Task: estimate the r²SCAN result for Mg6RhGa2 (P-62m).
Answer: unit cell volume (Z = 1) 168.7 Å³